Calculated properties

We ran r2SCAN on Nb3Al2N (space group P4132) and found that its magnetic moment is 0.00 μB per formula unit.

When La2Sc3Ni5 (space group No. 63) is calculated with r2SCAN, the total magnetic moment is 0.00 μB/formula unit.

We ran r2SCAN on Mg2BiN (space group No. 63) and found that its magnetic moment is 0.00 μB/formula unit.

We ran r2SCAN on PbBiFeS4 (space group Imm2) and found that its magnetic moment is 0.00 μB per formula unit.

When BeMn3Te4 (space group No. 115) is calculated with PBEsol (remark: not the ground state), the total spin moment per formula unit is 14.60 μB.

When B2 HfRh is calculated with r2SCAN, the net magnetic moment is 0.00 μB/formula unit.

When Sr2Ca2Ru2O9 (space group No. 150) is calculated with HSE06, the magnetic moment is 0.00 μB per formula unit.

When Ca2MnTeO6 (space group No. 225) is calculated with HSE12 (remark: not the ground state), the total moment μ_tot is 5.0 μB per formula unit.

When Ba3FeRuO8 (space group No. 160) is calculated with HSE06 (remark: another spin order may be lower), the net moment per formula unit is 5.99 μB.

We ran r2SCAN on Ta2NbN5 (space group No. 63) and found that its total spin moment per formula unit is 0.00 μB.

When Mn3Fe9O16 (space group Pmm2) is calculated with r2SCAN, the net magnetic moment is 0.45 μB/formula unit.

When YAlCO (space group R-3m) is calculated with rev-vdW-DF2, the magnetic moment is 0.00 μB per formula unit.